First-principles data

## Sr3GaIrO7 (space group Cm)
r2SCAN results
elastic constant (C11): 152 GPa
elastic constant (C12): 85.5 GPa
elastic constant (C13): 83.0 GPa
elastic constant (C22): 245 GPa
elastic constant (C23): 88.7 GPa
elastic constant (C33): 255 GPa

## orthorhombic Y$_3$Se$_2$S (space group Immm, No. 71)
r2SCAN results
elastic constant (C11): 135 GPa
elastic constant (C12): 28.2 GPa
elastic constant (C13): 89.6 GPa
elastic constant (C22): 215 GPa
elastic constant (C23): 32.7 GPa
elastic constant (C33): 132 GPa

## SrSbS3 (space group Pnma)
r2SCAN results
elastic constant (C11): 87.3 GPa
elastic constant (C12): 51.8 GPa
elastic constant (C13): 40.5 GPa
elastic constant (C22): 109 GPa
elastic constant (C23): 27.7 GPa
elastic constant (C33): 92.2 GPa

## CuMoO4-III (space group P-1)
r2SCAN results
elastic constant (C24): -15.7 GPa
elastic constant (C25): -19.7 GPa
elastic constant (C26): -56.0 GPa
elastic constant (C34): -26.0 GPa
elastic constant (C35): -53.2 GPa
elastic constant (C36): -8.8 GPa

## CaCo6P4 (space group P-6m2)
r2SCAN results
elastic constant (C11): 341 GPa
elastic constant (C12): 94.7 GPa
elastic constant (C13): 131 GPa
elastic constant (C33): 319 GPa
elastic constant (C44): 98.7 GPa

## orthorhombic intermetallic Ca$_2$Ni$_2$Au (space group Immm, No. 71)
r2SCAN results
elastic constant (C11): 145 GPa
elastic constant (C12): 88.2 GPa
elastic constant (C13): 36.8 GPa
elastic constant (C22): 124 GPa
elastic constant (C23): 49.7 GPa
elastic constant (C33): 103 GPa

## monoclinic scandium nickel germanide (Sc$_2$Ni$_2$Ge) (space group C2/c, No. 15)
r2SCAN results
elastic constant (C46): 9.2 GPa

## monoclinic magnesium iridium germanide (Mg$_2$IrGe$_2$) (space group C2/m, No. 12)
r2SCAN results
elastic constant (C11): 169 GPa
elastic constant (C12): 60.0 GPa
elastic constant (C13): 74.8 GPa
elastic constant (C22): 133 GPa
elastic constant (C23): 70.5 GPa
elastic constant (C33): 129 GPa

## hexagonal intermetallic Th$_7$Pt$_3$ (space group P6$_3$mc, No. 186)
r2SCAN results
elastic constant (C11): 121 GPa
elastic constant (C12): 67.0 GPa
elastic constant (C13): 63.1 GPa
elastic constant (C33): 117 GPa
elastic constant (C44): 27.6 GPa

## monoclinic barium gold phosphide (Ba$_2$AuP$_2$) (space group C2/m, No. 12)
r2SCAN+rVV10 results
elastic constant (C44): 34.1 GPa
elastic constant (C55): 37.7 GPa
elastic constant (C66): 22.2 GPa
elastic constant (C15): -8.8 GPa
elastic constant (C25): 1.2 GPa
elastic constant (C35): 1.6 GPa

## hexagonal Ba$_3$PN (space group P6$_3$/mmc, No. 194)
r2SCAN+rVV10 results
remark: elastically unstable
elastic constant (C11): 80.1 GPa
elastic constant (C12): 20.2 GPa
elastic constant (C13): 12.5 GPa
elastic constant (C33): 86.2 GPa
elastic constant (C44): -15.6 GPa

## MnNbO4 (space group Pm)
r2SCAN+U results
elastic constant (C44): 75.7 GPa
elastic constant (C55): 68.9 GPa
elastic constant (C66): 33.9 GPa
elastic constant (C15): 32.5 GPa
elastic constant (C25): 22.4 GPa
elastic constant (C35): 54.1 GPa

## orthorhombic V$_2$Te$_2$O$_9$ (space group Fdd2, No. 43)
r2SCAN results
elastic constant (C44): 16.6 GPa
elastic constant (C55): 33.1 GPa
elastic constant (C66): 29.6 GPa

## Zr4Rh3Au (space group Imm2)
r2SCAN results
elastic constant (C11): 168 GPa
elastic constant (C12): 151 GPa
elastic constant (C13): 121 GPa
elastic constant (C22): 219 GPa
elastic constant (C23): 153 GPa
elastic constant (C33): 229 GPa

## C22H16N2 (space group P-1)
r2SCAN+rVV10 results
elastic constant (C24): -11.5 GPa
elastic constant (C25): 11.0 GPa
elastic constant (C26): -18.9 GPa
elastic constant (C34): -0.9 GPa
elastic constant (C35): -0.6 GPa
elastic constant (C36): -2.2 GPa

## cubic yttrium iridium boride (Y$_2$Ir$_6$B) (space group Fm-3m, No. 225)
r2SCAN results
elastic constant (C11): 385 GPa
elastic constant (C12): 166 GPa
elastic constant (C44): 132 GPa

## monoclinic NaCoH$_2$BP$_2$O$_9$ (space group P2$_1$/c, No. 14)
r2SCAN+U results
elastic constant (C44): 31.4 GPa
elastic constant (C55): 46.0 GPa
elastic constant (C66): 25.7 GPa
elastic constant (C15): -2.7 GPa
elastic constant (C25): -6.7 GPa
elastic constant (C35): 0.6 GPa

## monoclinic intermetallic MoPd$_4$Pt (space group P2/m, No. 10)
r2SCAN results
elastic constant (C46): -28.6 GPa

## Mn4SnSb3 (space group P-6m2)
r2SCAN results
elastic constant (C11): 100 GPa
elastic constant (C12): 49.0 GPa
elastic constant (C13): 31.8 GPa
elastic constant (C33): 78.1 GPa
elastic constant (C44): 51.0 GPa

## orthorhombic ordered NbW$_{1.5}$Mo$_{1.5}$ (space group Immm, No. 71)
r2SCAN results
elastic constant (C11): 410 GPa
elastic constant (C12): 220 GPa
elastic constant (C13): 161 GPa
elastic constant (C22): 415 GPa
elastic constant (C23): 163 GPa
elastic constant (C33): 460 GPa

## orthorhombic silver tetraiodozincate (Ag$_2$ZnI$_4$) (space group Pmn2$_1$, No. 31)
r2SCAN+rVV10 results
elastic constant (C11): 21.1 GPa
elastic constant (C12): 15.7 GPa
elastic constant (C13): 12.2 GPa
elastic constant (C22): 30.6 GPa
elastic constant (C23): 14.4 GPa
elastic constant (C33): 37.8 GPa

## C28H26Mn2N4O10 (space group P-1)
r2SCAN+rVV10 results
elastic constant (C44): 13.8 GPa
elastic constant (C55): 6.7 GPa
elastic constant (C66): 11.2 GPa
elastic constant (C14): -6.9 GPa
elastic constant (C15): 7.0 GPa
elastic constant (C16): -6.7 GPa

## huntite-type lanthanum scandium borate
r2SCAN results
elastic constant (C11): 296 GPa
elastic constant (C12): 161 GPa
elastic constant (C13): 107 GPa
elastic constant (C33): 181 GPa
elastic constant (C44): 45.0 GPa
elastic constant (C14): 34.1 GPa

## kermesite (antimony oxysulfide)
r2SCAN+rVV10 results
elastic constant (C24): 7.9 GPa
elastic constant (C25): 2.1 GPa
elastic constant (C26): -16.2 GPa
elastic constant (C34): 3.1 GPa
elastic constant (C35): 4.7 GPa
elastic constant (C36): -0.8 GPa